Simulation summary

compound  symmetry  system  method  remark  result
AgNi2VS4  P-42m  -  DFT-r2SCAN  -  NN V–S separation 2.21 angstrom; NN Ni–S separation 2.22 angstrom; NN Ag–S separation 2.55 angstrom
Pb$_{2}$HfTiO$_{6}$  P-1  N-for-O substitution (site 6 of 6), 1 out of 24  DFT-r2SCAN  doubtful  theoretical maximum gap around the Fermi energy 1.589 eV
BaAuIn$_{2}$Ge  I4mm  -  DFT-PBEsol  -  minimum optical phonon frequency ω$_{min}$ at the Γ point (imaginary modes negative) 57.20 cm^-1; basal-plane ρ$_{e}$-ph at 300 K 18.67 μΩ cm; phonon-limited resistivity along the c axis at 300 K 50.45 μΩ cm; electron-phonon coupling constant λ 0.382; mean free path of electrons at 300 K 9.460 nm
La$_{2}$Co$_{3}$NiP$_{4}$  P-4m2  -  DFT-r2SCAN  -  Bader volume averaged over La sites 18.8 Å3; Bader volume averaged over Co sites 11.8 Å3; Bader volume averaged over Ni sites 12.3 Å3; Bader volume averaged over P sites 16.6 Å3
TaAu  P4/mmm  (110) surface plane  DFT-r2SCAN  -  vacuum work function 4.40 eV
V2Ni3Pd2  C2/m  -  DFT-r2SCAN  -  largest sphere-integrated spin magnetic moment 0.76 μB
YFe$_{2}$Si$_{2}$B  P4/mmm  -  DFT-r2SCAN  -  orbital-resolved DOS at E$_{F}$ for Y 4d (eV⁻¹ per Y atom) 0.34; orbital-resolved DOS at E$_{F}$ for Fe 3d (eV⁻¹ per Fe atom) 0.68; orbital-resolved DOS at E$_{F}$ for Si 3p (eV⁻¹ per Si atom) 0.10; orbital-resolved DOS at E$_{F}$ for B 2p (eV⁻¹ per B atom) 0.13
Tl$_{3}$NbSe$_{3}$S  R3m  -  r2SCAN+rVV10  -  m$_{h}$ (∥ ab) 1.0 m_0; effective hole mass along the crystallographic c axis 0.39 m_0
La$_{4}$FeOS$_{6}$  P6$_{3}$mc  -  DFT-r2SCAN  -  Bader volume averaged over La sites 20.1 Å3; Bader volume averaged over Fe sites 11.9 Å3; Bader volume averaged over O sites 13.2 Å3; Bader volume averaged over S sites 26.7 Å3
TaRu$_{3}$  Pm-3m  -  DFT-r2SCAN  -  average volume per atom 14.5 Å³ per atom
InZrSbO6  P-31c  -  r2SCAN+rVV10  -  magnetic moment 0.00 μB/atom
Au2SbS2  C2/m  -  r2SCAN + spin-orbit coupling  The undoped crystal's own electrons and holes change the coefficient by 10 μV/K or more up to 10¹⁸ per cm³ at 600 K and up to 10¹⁹ at 900 K, and the second set's often at heavier doping and lower temperature too. Those values, of which some even have their sign reversed, hang on the gap, and on giving electrons and holes the same relaxation time. r2SCAN usually makes a gap too narrow. HSE06 gives these bands a gap of 1.18 eV  conductivity-to-relaxation-time ratio (undoped, most conductive direction, 600 K) 0.022 ×10¹⁸ per Ω m s; conductivity-to-relaxation-time ratio (undoped, most conductive direction, 900 K) 0.43 ×10¹⁸ per Ω m s; σ$_{2}$/τ (undoped, 600 K) 0.0055 ×10¹⁸ per Ω m s; σ$_{2}$/τ (undoped, 900 K) 0.10 ×10¹⁸ per Ω m s; undoped electrical conductivity over relaxation time along the third principal axis at 600 K 0.0014 ×10¹⁸ per Ω m s; undoped electrical conductivity over relaxation time along the third principal axis at 900 K 0.020 ×10¹⁸ per Ω m s
NaBe2InF8  C2/m  -  DFT-r2SCAN  -  m$_{e}$* (DOS) 0.89 m_0; conduction-band effective DOS at 300 K 2.1e+19 per cm³; ΔE to next CB 3.54 eV; m$_{h}$ 8.2 m_0; density-of-states mass m$_{d}$* for holes 9.6 m_0; hole effective density of states (Nv) at 300 K 7.5e+20 per cm³
Co$_{2}$Mn$_{3}$O$_{8}$  Pmn2$_{1}$  -  GW (G₀W₀@r2SCAN)  -  theoretical E$_{g}$^dir 1.38 eV; theoretical band-gap energy (incl. SOC) 1.30 eV; magnitude of the valence-band-edge exchange splitting 0.80 eV; abs(E$_{CBM}$↑ − E$_{CBM}$↓) 0.13 eV; quasiparticle residue at the top of the valence band 0.60; renormalisation factor Z at the conduction-band minimum 0.67
InGa$_{2}$As$_{3}$  Cc  Si-for-Ga substitution, under growth conditions most conducive to the defect, on the 4a site at (0.0, 0.42, -0.0)  r2SCAN+rVV10 with HSE06 band edges  -  energy of defect formation with the Fermi level at the gap centre 0.17 eV
W2Te2SeS  P-1  -  r2SCAN+rVV10  -  B$_{0}$ 48 GPa
MnSn$_{2}$O$_{6}$  P4$_{2}$/mnm  -  r2SCAN+U  -  root-mean-square displacement of manganese along the c axis at 298 K 0.047 angstrom; √⟨u_⊥c²⟩ of Mn at 298 K 0.053 angstrom; root-mean-square displacement of tin along the c axis at 298 K 0.047 angstrom; √⟨u_⊥c²⟩ of Sn at 298 K 0.056 angstrom; root-mean-square displacement of oxygen along the c axis at 298 K 0.061 angstrom; √⟨u_⊥c²⟩ of O at 298 K 0.076 angstrom
Zn2SnSiN4  Pmn21  -  DFT-r2SCAN  -  hole eff. mass (directional harmonic avg.) 1.153 m_0; median of the energy distribution of optical transitions 7.805 eV
Zr$_{2}$CN  P4/mmm  (1,1) superlattice  DFT-PBEsol  -  Debye temperature derived from elastic moduli 729.4 K
ZrAl2Si  I-4m2  -  DFT-r2SCAN  -  B$_{0}$ 117 GPa
Cs$_{3}$RbRhO$_{4}$  Cm  -  DFT-r2SCAN  doubtful  hole eff. mass (directional harmonic avg.) 2.941 m_0
CsNaPbO$_{3}$  C2/c  (11-1) surface plane  r2SCAN+rVV10  -  specific surface energy 0.65 J/m²
CrRu$_{3}$  Imm2  -  DFT-PBEsol  -  average volume per atom 12.9 Å³ per atom
Ag$_{3}$GeF$_{9}$  C2/c  -  DFT-r2SCAN  -  formation energy from the elements -1.79 eV per atom